* Ca3Ag11 (space group Immm): r²SCAN electrons per atom (filled shells, Ag 4d) 9.9, band centre from the Fermi level (filled shells, Ag 4d) -4.85 eV
* Nb6MoIr (space group Amm2): r²SCAN electrons per atom (filled shells, Nb 4d) 4.2, band centre from the Fermi level (filled shells, Nb 4d) -2.06 eV, electrons per atom (filled shells, Mo 4d) 5.3, band centre from the Fermi level (filled shells, Mo 4d) -2.05 eV, electrons per atom (filled shells, Ir 5d) 7.8, band centre from the Fermi level (filled shells, Ir 5d) -3.60 eV
* C10H10CuN4O6 (space group P21/c, No. 14): r2SCAN+rVV10 electrons per atom (filled shells, N 2p) 3.0, band centre from the valence band top (filled shells, N 2p) -4.85 eV, electrons per atom (filled shells, H 1s) 0.5, band centre from the valence band top (filled shells, H 1s) -6.80 eV
* yttrium iridium gallium silicide (Y3IrGa3Si2) (space group P-62m, No. 189): r²SCAN electrons per atom (filled shells, Y 4d) 2.2, band centre from the Fermi level (filled shells, Y 4d) -2.97 eV, electrons per atom (filled shells, Ir 5d) 8.0, band centre from the Fermi level (filled shells, Ir 5d) -3.10 eV, electrons per atom (filled shells, Ga 4s) 1.1, band centre from the Fermi level (filled shells, Ga 4s) -7.33 eV
* intermetallic MoCrFe4 (space group F-43m, No. 216): r²SCAN electrons per atom (filled shells, Mo 4d) 5.3, band centre from the Fermi level (filled shells, Mo 4d) -2.62 eV, electrons per atom (filled shells, Cr 3d) 5.1, band centre from the Fermi level (filled shells, Cr 3d) -1.57 eV, electrons per atom (filled shells, Fe 3d) 6.7, band centre from the Fermi level (filled shells, Fe 3d) -2.58 eV
* intermetallic VRh6Sn (space group P4/mmm, No. 123): r²SCAN electrons per atom (filled shells, V 3d) 3.7, band centre from the Fermi level (filled shells, V 3d) -2.36 eV, electrons per atom (filled shells, Rh 4d) 8.2, band centre from the Fermi level (filled shells, Rh 4d) -2.84 eV, electrons per atom (filled shells, Sn 5s) 1.3, band centre from the Fermi level (filled shells, Sn 5s) -8.17 eV
* dysprosium nickel gallium sulfide (Dy3NiGaS7) (space group P63, No. 173): r²SCAN electrons per atom (filled shells, S 3p) 4.7, band centre from the valence band top (filled shells, S 3p) -2.49 eV
* V2SiC (space group P63/mmc, No. 194): r²SCAN electrons per atom (filled shells, V 3d) 4.0, band centre from the Fermi level (filled shells, V 3d) -2.95 eV, electrons per atom (filled shells, Si 3p) 2.8, band centre from the Fermi level (filled shells, Si 3p) -4.11 eV, electrons per atom (filled shells, C 2p) 3.3, band centre from the Fermi level (filled shells, C 2p) -4.74 eV
* cesium tungsten sulfide (Cs2WS4) (space group Pnma, No. 62): r2SCAN+rVV10 electrons per atom (filled shells, Cs 5p) 6.0, band centre from the valence band top (filled shells, Cs 5p) -7.16 eV, electrons per atom (filled shells, W 5d) 4.6, electrons per atom (filled shells, S 3p) 4.7, band centre from the valence band top (filled shells, S 3p) -1.64 eV
* V5W7 (space group C2/m): r²SCAN electrons per atom (filled shells, V 3d) 3.9, band centre from the Fermi level (filled shells, V 3d) -1.50 eV, electrons per atom (filled shells, W 5d) 5.0, band centre from the Fermi level (filled shells, W 5d) -2.46 eV
* intermetallic MnPtAuZn (space group I-4m2, No. 119): r²SCAN electrons per atom (filled shells, Zn 3d) 10, band centre from the Fermi level (filled shells, Zn 3d) -7.72 eV
* strontium lanthanum germanide (SrLa2Ge6) (space group P6/mmm, No. 191): r²SCAN electrons per atom (filled shells, Ge 4p) 2.8, band centre from the Fermi level (filled shells, Ge 4p) -3.26 eV
* Cs4KCuO2S (space group P4/mmm, No. 123): r2SCAN+rVV10 electrons per atom (filled shells, O 2p) 5.3, band centre from the valence band top (filled shells, O 2p) -2.28 eV, electrons per atom (filled shells, S 3p) 5.4, band centre from the valence band top (filled shells, S 3p) -1.50 eV
* intermetallic NbFe4Ga (space group F-43m, No. 216): r²SCAN electrons per atom (filled shells, Ga 4p) 2.7, band centre from the Fermi level (filled shells, Ga 4p) -3.74 eV
* intermetallic NbIr4Zn3 (space group P4/mmm, No. 123): r²SCAN electrons per atom (filled shells, Nb 4d) 4.2, band centre from the Fermi level (filled shells, Nb 4d) -3.90 eV, electrons per atom (filled shells, Ir 5d) 8.3, band centre from the Fermi level (filled shells, Ir 5d) -3.00 eV, electrons per atom (filled shells, Zn 3d) 10, band centre from the Fermi level (filled shells, Zn 3d) -7.21 eV
* NiH2P2O6·6H2O (space group P21/c): r2SCAN+U+rVV10 electrons per atom (filled shells, Ni 3d) 8.2, band centre from the valence band top (filled shells, Ni 3d) -1.67 eV, electrons per atom (filled shells, H 1s) 0.4, band centre from the valence band top (filled shells, H 1s) -7.07 eV, electrons per atom (filled shells, P 3p) 1.5, band centre from the valence band top (filled shells, P 3p) -5.47 eV
* barium plutonium zirconium oxide (Ba2PuZrO6) (space group Fm-3m, No. 225): r2SCAN+U electrons per atom (filled shells, Zr 4d) 1.8, band centre from the valence band top (filled shells, Zr 4d) -3.77 eV, electrons per atom (filled shells, O 2p) 5.0, band centre from the valence band top (filled shells, O 2p) -2.75 eV
* ordered SrTe0.5Se2.5 (space group P21212, No. 18): r2SCAN+rVV10 electrons per atom (filled shells, Te 5s) 1.9, band centre from the valence band top (filled shells, Te 5s) -11.72 eV, electrons per atom (filled shells, Te 5p) 3.2, electrons per atom (filled shells, Se 4p) 4.8, band centre from the valence band top (filled shells, Se 4p) -2.21 eV
* intermetallic MnNi14Zn (space group Amm2, No. 38): r²SCAN electrons per atom (filled shells, Mn 3d) 5.7, band centre from the Fermi level (filled shells, Mn 3d) -2.85 eV, electrons per atom (filled shells, Ni 3d) 8.8, band centre from the Fermi level (filled shells, Ni 3d) -2.27 eV, electrons per atom (filled shells, Zn 3d) 9.9, band centre from the Fermi level (filled shells, Zn 3d) -7.61 eV
* intermetallic Ba4Ga5 (space group P63/mmc, No. 194): r²SCAN electrons per atom (filled shells, Ba 5p) 5.9, band centre from the Fermi level (filled shells, Ba 5p) -14.37 eV, electrons per atom (filled shells, Ga 4s) 1.3, band centre from the Fermi level (filled shells, Ga 4s) -5.98 eV, electrons per atom (filled shells, Ga 4p) 2.6, band centre from the Fermi level (filled shells, Ga 4p) -2.49 eV
* KNaV4O9·2H2O (space group C2/c, No. 15): r2SCAN+U electrons per atom (filled shells, H 1s) 0.3, band centre from the valence band top (filled shells, H 1s) -8.22 eV
* intermetallic SrCa3Ag (space group Cm, No. 8): r²SCAN electrons per atom (filled shells, Ag 4d) 9.9, band centre from the Fermi level (filled shells, Ag 4d) -5.07 eV
* intermetallic TmNiGa (space group Pnma, No. 62): r²SCAN electrons per atom (filled shells, Ga 4p) 2.5, band centre from the Fermi level (filled shells, Ga 4p) -2.56 eV
* TlMnPuCl6 (space group P-31c): r2SCAN+U electrons per atom (filled shells, Tl 6s) 2.0, band centre from the valence band top (filled shells, Tl 6s) -3.69 eV, electrons per atom (filled shells, Tl 6p) 0.6, electrons per atom (filled shells, Mn 3d) 5.2, band centre from the valence band top (filled shells, Mn 3d) -3.37 eV, electrons per atom (filled shells, Pu 6d) 1.7